Simulation summary

According to a learned potential, amorphous Si63Sc29Al8 oxynitride with 17% N has a density of 2.823 g/cm³, a number density of 76.900 atoms/nm³ and a mean coordination of the cations of 4.496.
According to DFT-r2SCAN, CO2 (P42/mnm) has a density of 1.65 g/cm³, an energy above competing phases of 8 meV/atom and a cohesive energy of 5.79 eV/atom. In experiments on CO2 (solid, Pa-3), the density is 1.56 g/cm³ (solid).
According to r2SCAN+U, Ba6Y2Fe4O15 (P2/c) has a density of 5.47 g/cm³ and an energy above competing phases of -10 meV/atom.
At the DFT-r2SCAN level, Na6HgBi5 (Cmmm) shows a density of 6.89 g/cm³, an energy above competing phases of 18 meV/atom, a cohesive energy of 1.89 eV/atom and a states at Fermi level of 0.36 per eV per atom.
According to DFT-r2SCAN, Gd24ScGa7O48 (Cm) has a density of 7.57 g/cm³, an energy above competing phases of 10 meV/atom and a cohesive energy of 6.60 eV/atom.
At the DFT-r2SCAN level, Ca2Ta2O7 (P21) shows a density of 6.55 g/cm³.
According to DFT-r2SCAN, NaTl2ScF6 (Fm-3m) has a density of 6.22 g/cm³, an energy above competing phases of -32 meV/atom and a cohesive energy of 4.57 eV/atom.
According to DFT-r2SCAN, CdLaLuSiO6 (R3) has a density of 7.658 g/cm³, a mean distance to the nearest neighbour of 1.943 Å, a lattice constant a of 5.613 Å, a lattice constant c of 13.12 Å and a mean distance from the Cd site to its 6 nearest neighbours of 2.274 Å.
According to r2SCAN+rVV10, Tl8PbSnTe6 (I4/m) has a density of 8.84 g/cm³, an energy above competing phases of 0 meV/atom and a cohesive energy of 2.89 eV/atom.
According to r2SCAN+U, heterosite FePO4 has a density of 3.64 g/cm³ and an energy above competing phases of -22 meV/atom. In experiments on it, the density is 3.75 g/cm³ (η, crystal structure).
According to DFT-r2SCAN, CrB-type ZrPt has a density of 12.42 g/cm³, an energy above competing phases of -136 meV/atom, a cohesive energy of 6.89 eV/atom and a states at Fermi level of 0.38 per eV per atom.
According to DFT-PBEsol, NiGe2SiO7 (P1) has a density of 4.97 g/cm³ and an energy above competing phases of 112 meV/atom.
According to DFT-r2SCAN, Cd2Hg3Se5 (R3m) has a density of 6.904 g/cm³, a mean distance to the nearest neighbour of 2.669 Å, a lattice constant a of 4.368 Å, a lattice constant c of 53.34 Å and a mean distance from the Se site to its 4 nearest neighbours of 2.672 Å.
At the r2SCAN+rVV10 level, Al4As2Se3 (P42/mcm) shows a density of 3.75 g/cm³, an energy above competing phases of 27 meV/atom and a cohesive energy of 4.04 eV/atom.
At the r2SCAN+rVV10 level, TaNbGe2As6 (P-1) shows a density of 7.46 g/cm³, an energy above competing phases of 82 meV/atom, a cohesive energy of 4.46 eV/atom and a states at Fermi level of 0.06 per eV per atom.
According to r2SCAN+U+rVV10, CoF2 (P-31m) has a density of 4.76 g/cm³. Experiment gives CoF2 (P42/mnm) a density of 4.46 g/cm³ (298 K).
According to DFT-r2SCAN, TiTa2N3 (P63/mmc) has a density of 12.12 g/cm³, an energy above competing phases of 54 meV/atom, a cohesive energy of 7.33 eV/atom and a states at Fermi level of 0.27 per eV per atom.
According to r2SCAN+rVV10, Pb3V2O8 (R-3m) has a density of 7.61 g/cm³, an energy above competing phases of 15 meV/atom and a cohesive energy of 5.32 eV/atom.
According to r2SCAN+rVV10, amorphous 51.5Ta2O5-48.5HfO2 (mol%) (remark: a learned potential made the glass) has a density of 7.80 g/cm³.
At the DFT-r2SCAN level, TaC (F-43m) shows a density of 11.46 g/cm³, a mean distance to the nearest neighbour of 2.086 Å, a lattice constant a of 4.818 Å and a mean distance from the C site to its 4 nearest neighbours of 2.086 Å. Experimentally, TaC (Fm-3m) has a density of 14.48 g/cm³ (theoretical density).
According to r2SCAN+rVV10, a-Al0.63Si0.32B0.05O0.955N0.47 (remark: a learned potential made the glass) has a density of 2.97 g/cm³.
According to r2SCAN+rVV10, LiSr2SiCl (P63/mmc) has a density of 3.05 g/cm³, an energy above competing phases of -17 meV/atom and a cohesive energy of 3.51 eV/atom.
According to DFT-r2SCAN, C15 CaPt2 (Fd-3m) has a density of 12.78 g/cm³, an energy above competing phases of -99 meV/atom, a cohesive energy of 5.50 eV/atom and a states at Fermi level of 0.68 per eV per atom.
According to a learned potential, amorphous As27Si18Te45.1Se9.9 has a density of 4.520 g/cm³, a number density of 30.03 atoms/nm³ and a mean coordination of 2.665.
According to r2SCAN+D4, HfZrMoTe2 (I4mm) has a density of 8.66 g/cm³ and a states at Fermi level of 0.422 per eV per atom.
At the DFT-r2SCAN level, MnRhGa (P63/mmc) shows a density of 8.88 g/cm³.
According to DFT-r2SCAN, TiCu7 (Fm-3m) has a density of 8.37 g/cm³, a cohesive energy of 3.90 eV/atom and a states at Fermi level of 0.711 per eV per atom.
At the r2SCAN+rVV10 level, a-Ge35Te50Se15 (remark: a learned potential made the glass) shows a density of 5.20 g/cm³.
According to r2SCAN+rVV10, Al2TiTe5 (P-1) has a density of 4.79 g/cm³, an energy above competing phases of 31 meV/atom, a cohesive energy of 3.73 eV/atom and a states at Fermi level of 0.16 per eV per atom.
According to DFT-r2SCAN, Ag3TiF8 (C222) (remark: elastically unstable) has a density of 4.21 g/cm³.
According to DFT-r2SCAN, Pd2AsTe (P-6m2) has a density of 8.77 g/cm³, an energy above competing phases of 85 meV/atom, a cohesive energy of 3.63 eV/atom and a states at Fermi level of 0.51 per eV per atom.
According to r2SCAN+rVV10, LaGa2P3 (Pm) (without spin polarization) has a density of 4.55 g/cm³, a cohesive energy of 4.38 eV/atom and a states at Fermi level of 0.063 per eV per atom.